Simulation summary

compound, space group, method, remark, result
CaNi2Ga3, Cmcm, DFT-r2SCAN, -, unit cell volume 387.6 Å³; number of atoms in the cell 24
HgZn2Se3, #71, DFT-PBEsol, -, volume of the conventional unit cell (Z = 2) 239.0 Å³; volume per atom 19.92 Å³
ZnScNb2N5, #2, DFT-r2SCAN, -, cell volume 425.9 Å³; number of atoms in the cell 36
FeCoAl4O8, F-43m, DFT-r2SCAN, not the ground state, unit cell volume 534.3 Å³; number of formula units Z 4; volume per atom 9.541 Å³
AgMoP2Se6, #5, rev-vdW-DF2, -, conventional cell volume (20 atoms) 475.0 Å³
CdAsP, C2, PET-OMAD-S (machine-learned potential), -, cell volume 245.7 Å³; number of atoms in the cell 12; volume per atom 20.48 Å³
Pb2SSe, P3m1, DFT-r2SCAN, -, unit cell volume 137.8 Å³; number of formula units Z 1
CaCuP, #194, PET-MAD-S 1.6 (machine-learned potential), -, cell volume V 109.7 Å³; number of formula units Z 2